Computed values

[DFT-r2SCAN] NaH2PO4·2H2O (P212121): vibrational entropy (50 K) = 17 J/(mol K), vibrational entropy (100 K) = 56 J/(mol K), vibrational entropy (200 K) = 133 J/(mol K), vibrational entropy (298 K) = 196 J/(mol K), vibrational entropy (600 K) = 346 J/(mol K), vibrational entropy (1000 K) = 482 J/(mol K)
[DFT-r2SCAN] Ba2ScAsO6 (Fm-3m): vibrational entropy (50 K) = 11 J/(mol K), vibrational entropy (100 K) = 46 J/(mol K), vibrational entropy (200 K) = 130 J/(mol K), vibrational entropy (298 K) = 203 J/(mol K), vibrational entropy (600 K) = 357 J/(mol K), vibrational entropy (1000 K) = 479 J/(mol K)
[r²SCAN+U] Cr2F7 (Imma): vibrational entropy (50 K) = 17.1 J/(mol K), vibrational entropy (100 K) = 54.0 J/(mol K), vibrational entropy (200 K) = 130.5 J/(mol K), vibrational entropy (298 K) = 194.4 J/(mol K), vibrational entropy (600 K) = 331.2 J/(mol K), vibrational entropy (1000 K) = 441.0 J/(mol K)
[r²SCAN+U] MnIn2TiO6 (R3): vibrational entropy (50 K) = 11 J/(mol K), vibrational entropy (100 K) = 46 J/(mol K), vibrational entropy (200 K) = 127 J/(mol K), vibrational entropy (298 K) = 197 J/(mol K), vibrational entropy (600 K) = 350 J/(mol K), vibrational entropy (1000 K) = 472 J/(mol K)
[r²SCAN+rVV10] Cs2KAs (P63/mmc): vibrational entropy (50 K) = 57.6 J/(mol K), vibrational entropy (100 K) = 114.4 J/(mol K), vibrational entropy (200 K) = 179.6 J/(mol K), vibrational entropy (298 K) = 218.8 J/(mol K), vibrational entropy (600 K) = 288.4 J/(mol K), vibrational entropy (1000 K) = 339.2 J/(mol K)
[DFT-r2SCAN] SrZrTeO6 (P-31c): vibrational entropy (50 K) = 16.2 J/(mol K), vibrational entropy (100 K) = 50.4 J/(mol K), vibrational entropy (200 K) = 120.6 J/(mol K), vibrational entropy (298 K) = 181.8 J/(mol K), vibrational entropy (600 K) = 315.0 J/(mol K), vibrational entropy (1000 K) = 423.9 J/(mol K)
[DFT-r2SCAN] K2YF5 (Pnma): vibrational entropy (50 K) = 19.2 J/(mol K), vibrational entropy (100 K) = 68.0 J/(mol K), vibrational entropy (200 K) = 160.0 J/(mol K), vibrational entropy (298 K) = 228.0 J/(mol K), vibrational entropy (600 K) = 359.2 J/(mol K), vibrational entropy (1000 K) = 459.2 J/(mol K)
[r²SCAN+U+rVV10] FeC4O4·2H2O (R-3): vibrational entropy (50 K) = 20 J/(mol K), vibrational entropy (100 K) = 61 J/(mol K), vibrational entropy (200 K) = 141 J/(mol K), vibrational entropy (298 K) = 208 J/(mol K), vibrational entropy (600 K) = 370 J/(mol K), vibrational entropy (1000 K) = 519 J/(mol K)
[DFT-r2SCAN] Ba3CaIrO6 (R-3c): vibrational entropy (50 K) = 25 J/(mol K), vibrational entropy (100 K) = 85 J/(mol K), vibrational entropy (200 K) = 196 J/(mol K), vibrational entropy (298 K) = 283 J/(mol K), vibrational entropy (600 K) = 459 J/(mol K), vibrational entropy (1000 K) = 595 J/(mol K)
[DFT-r2SCAN] Nb4CoP (P4/mcc): vibrational entropy (50 K) = 9.0 J/(mol K), vibrational entropy (100 K) = 46.2 J/(mol K), vibrational entropy (200 K) = 119.4 J/(mol K), vibrational entropy (298 K) = 172.2 J/(mol K), vibrational entropy (600 K) = 271.8 J/(mol K), vibrational entropy (1000 K) = 347.4 J/(mol K)
[DFT-r2SCAN] Rb3Ta(O2)4 (I-42m): vibrational entropy (50 K) = 55 J/(mol K), vibrational entropy (100 K) = 132 J/(mol K), vibrational entropy (200 K) = 252 J/(mol K), vibrational entropy (298 K) = 341 J/(mol K), vibrational entropy (600 K) = 524 J/(mol K), vibrational entropy (1000 K) = 670 J/(mol K)
[DFT-r2SCAN] alpha-GaPO4 (P3121): vibrational entropy (50 K) = 8.4 J/(mol K), vibrational entropy (100 K) = 28.2 J/(mol K), vibrational entropy (200 K) = 67.8 J/(mol K), vibrational entropy (298 K) = 101.4 J/(mol K), vibrational entropy (600 K) = 180.0 J/(mol K), vibrational entropy (1000 K) = 249.0 J/(mol K) [lab value: standard entropy 105 J/(mol K) (298 K)]